{"compound": "Hf2PtZr", "space_group": "P4/mmm", "method": "rSCAN", "ΔEf [eV atom⁻¹]": -0.6}
{"compound": "C5H5BrCuN3O2", "space_group": "P2_1/c", "method": "r2SCAN+rVV10", "Pugh's ductility index (B/G)": 2.93, "P-wave velocity VP [km s⁻¹]": 3.18, "S-wave velocity VS [km s⁻¹]": 1.54, "average sound speed v_avg [km s⁻¹]": 1.73, "Debye temperature [K]": 232, "amorphous limit of the lattice thermal conductivity [W/mK]": 0.70}
{"compound": "Ca6GaN5", "space_group": "P63/mcm", "system": "(10-12) surface, ending in Ca over N, Ca and CaN, from the bulk band edges", "method": "r2SCAN", "VBM depth below vacuum [eV]": 2.9}
{"compound": "HgTb", "space_group": "Pm-3m", "method": "r2SCAN", "phonon energy at 50% accumulation of the 77 K electrical resistivity [meV]": 5.7}
{"compound": "PdNiIn2Bi", "space_group": "P3m1", "system": "+2.25% biaxial strain in the (10-10) plane, other dimensions held", "method": "vdW-DF3-opt1", "near-Fermi-level density of states (DOS, window half-width ≈ 0.2 eV) [states/eV per atom]": 0.528}
{"compound": "C15H11F2NO", "space_group": "P-1", "method": "r2SCAN+rVV10", "hole effective mass at 13° from the b axis [mₑ]": 6.6, "mh at 13° to [001] [mₑ]": 18, "hole effective mass mh* at 4° from the (100) normal [mₑ]": 34}
{"compound": "AlBiS5Sr2", "space_group": "Cmc2_1", "system": "at 600 K", "method": "r2SCAN", "κL [W/mK]": 0.83, "isotopically pure lattice thermal conductivity [W/mK]": 0.83, "lattice thermal conductivity κL for 100 nm grains [W/mK]": 0.75, "phonon thermal diffusivity [mm²/s]": 0.50, "isochoric volumetric heat capacity [MJ/(m³ K)]": 1.65, "anharmonic phonon linewidth as a percentage of phonon frequency (weighted by heat capacity)": 6.4}
{"compound": "Co2NbNi", "space_group": "P4/mmm", "method": "r2SCAN", "remark": "metallic, and in good metals electrons carry most of the heat", "Pugh's ductility index (B/G)": 1.81, "P-wave velocity VP [km s⁻¹]": 6.58, "S-wave velocity VS [km s⁻¹]": 3.71, "average sound speed v_avg [km s⁻¹]": 4.13, "Debye temperature [K]": 538, "amorphous limit of the lattice thermal conductivity [W/mK]": 1.5}
{"compound": "Dy2O14S2Te2Zn", "space_group": "P-1", "method": "r2SCAN", "RMS atomic displacement (O, a axis, 298 K) [Å]": 0.111, "O rms displacement from equilibrium along b, ⟨u_b²⟩^(1/2), at 298 K [Å]": 0.107, "√⟨u_c²⟩ of O at 298 K [Å]": 0.103}
{"compound": "Co", "space_group": "P6/mmm", "method": "r2SCAN", "reflectivity for light of wavelength 450 nm [%]": 65, "reflectivity for light of wavelength 550 nm [%]": 68, "reflectivity for light of wavelength 633 nm [%]": 71, "reflectivity for light of wavelength 650 nm [%]": 72}
{"compound": "magnesium ferrite", "space_group": "Cmcm", "system": "at 300 K", "method": "r2SCAN+U", "lattice thermal conductivity along the a axis within a single 100 nm grain [W/mK]": 5.4, "κL along b in a single 100 nm grain [W/mK]": 3.3, "intragrain lattice thermal conductivity along c for a grain size of 100 nm [W/mK]": 3.2}
{"compound": "Sn3V12W", "space_group": "Pmmm", "method": "r2SCAN", "remark": "With all its spins parallel, the crystal lies 9.0 meV per spin above this order in r2SCAN, which is far less than in the model. So its spins don't follow the model, and none of these values can be relied on", "ΘCW [K]": -306}
{"compound": "CuGd2RbS4", "space_group": "Cmcm", "method": "r2SCAN shifted to the HSE06 gap", "refractive index extrapolated to infinite wavelength": 2.38, "electronic dielectric constant": 5.67, "real part of the complex refractive index at 589 nm": 2.57, "birefringence in the long-wavelength limit": 0.141, "birefringence Δn at 589 nm": 0.178, "direct-transition absorption onset at α = 1 × 10⁴ cm⁻¹ [eV]": 2.89}
{"compound": "AsCuGa2Se2", "space_group": "Cmc2_1", "method": "r2SCAN", "electronic dielectric constant": 12.1, "ε0 − ε∞": 3.30, "refr. index": 3.48, "birefringence Δn": 0.391, "reflectance R (hν < Eg)": 0.307, "αe [Å³ per formula unit]": 25.4}
{"compound": "NiF3", "space_group": "R-3", "method": "r2SCAN+U", "shear elastic modulus [GPa]": 45, "tensile modulus [GPa]": 107}
{"compound": "B4Ti3", "space_group": "Immm", "method": "r2SCAN", "magnetic moment [μB per atom]": 0.0}
{"compound": "HfO8Si2Sn", "space_group": "Cmmm", "method": "r2SCAN", "calculated lowest direct bandgap [eV]": 3.630}
{"compound": "Mg2SeS", "space_group": "P3m1", "system": "at 300 K", "method": "r2SCAN", "cubic force at classical thermal amplitudes (% of harmonic)": 21, "percentage share of four-phonon interactions in the scattering of heat-conducting phonons": 12, "wave-like tunneling share of κL in percent": 0.00}
{"compound": "Cu2Te4W", "space_group": "I-42m", "method": "r2SCAN and r2SCAN+rVV10", "no": 3.331, "refractive index for light polarized along the c axis": 3.077}
{"compound": "AsNSr4Te", "space_group": "Cmcm", "method": "r2SCAN+rVV10", "As 4s PDOS per atom integrated over occupied states": 1.8, "VBM-referenced center of mass of the occupied As 4s partial DOS [eV]": -9.51, "As 4p PDOS per atom integrated over occupied states": 4.9, "VBM-referenced center of mass of the occupied As 4p partial DOS [eV]": -1.43, "N 2p PDOS per atom integrated over occupied states": 4.9, "VBM-referenced center of mass of the occupied N 2p partial DOS [eV]": -1.29}
{"compound": "AgGaGeSe4", "space_group": "I-4", "method": "r2SCAN+rVV10 and r2SCAN", "maximum longitudinal piezoelectric coefficient e33* [C/m2]": 0.14, "piezoelectric coefficient d33 maximized over crystal orientation [pC/N]": 2.5, "largest shear piezoelectric strain coefficient [pC/N]": 4.6, "absolute hydrostatic piezoelectric constant dh [pC/N]": 0.0, "highest longitudinal piezoelectric coefficient g [mV m/N]": 26.7, "highest thickness coupling coefficient k_t² [%]": 0.3}
{"compound": "STe3Zn4", "space_group": "P3m1", "system": "Te-site Bi (Bi_Te) (site 2 of 3), 1 in 12", "method": "r2SCAN", "lattice parameter a [Å]": 4.188, "cell parameter along the c axis [Å]": 13.88, "avg. dopant–NN distance (4 neighbors) [Å]": 2.653, "relative change in volume per atom [%]": 0.333}
{"compound": "CrNiV2", "space_group": "P4/mmm", "method": "r2SCAN", "mean Bader charge on vanadium atoms [e]": 0.72, "mean Bader charge on chromium atoms [e]": -0.29, "mean Bader charge on nickel atoms [e]": -1.16}
{"compound": "Al2O6W", "space_group": "Pbcn", "method": "r2SCAN", "density [g/cm³]": 6.50, "energy relative to competing phases [meV atom⁻¹]": 20, "energy of cohesion [eV atom⁻¹]": 6.41}
{"compound": "MgGe0.25Si0.75As2", "space_group": "I-42d", "system": "randomly substituted solid solution", "method": "r2SCAN", "ΔE_mix [meV atom⁻¹]": 0.4, "ΔH_mix/[x(1 − x)] [eV per shared site]": 0.009, "density [g/cm³]": 3.74, "volume expansion relative to Vegard's rule [%]": 0.0}
{"compound": "AuLi3", "space_group": "Fm-3m", "method": "r2SCAN", "bare plasma frequency ωpl [eV]": 6.09, "Fermi-surface rms average of vF [×10⁵ m/s]": 8.61, "λ × ρ0 [×10⁻¹⁶ Ω m²]": 12.5}
{"compound": "CrS6Ta2", "space_group": "C2/m", "method": "r2SCAN+rVV10", "hole DOS effective mass [mₑ]": 2.5, "effective density of states in the valence band at room temperature [cm^-3]": 9.9e+19, "E(VB) − E(VB−1) in the spin channel of the valence-band maximum [eV]": 0.53}
{"compound": "Co3Cu3Te8", "space_group": "R-3m", "method": "r2SCAN", "calculated E_gap with SO coupling [eV]": 0.00}
{"compound": "In2SeTe2", "space_group": "Cc", "system": "Se on the In site (Se_In), site 4a at 0.05 0.26 0.51", "method": "HSE06", "trap level Et − Ev (2+/1+) [eV]": 0.17, "trap depth Ec − Et (2+/1+) [eV]": 1.52, "trap level Et − Ev (1+/0) [eV]": 0.45, "trap depth Ec − Et (1+/0) [eV]": 1.24, "trap level Et − Ev (0/1-) [eV]": 0.66, "trap depth Ec − Et (0/1-) [eV]": 1.03}
{"compound": "CrTi2Te4", "space_group": "C2/m", "system": "spins up-up-down", "method": "r2SCAN", "remark": "doubtful", "total energy with respect to the solution started from parallel spins [meV per Cr atom]": 63.76}
{"compound": "Al2Cu4Pd", "space_group": "I4/mmm", "method": "r2SCAN", "optical absorption per unit volume of a small spherical particle in water between 400 and 700 nm [μm²/μm³]": 29, "optical absorption per unit volume of a small spherical particle in water between 700 and 1350 nm [μm²/μm³]": 2.2}
{"compound": "Hf3Mo", "space_group": "Immm", "method": "HSE06", "remark": "without LO-TO splitting", "highest optical phonon frequency at Γ [cm^-1]": 209}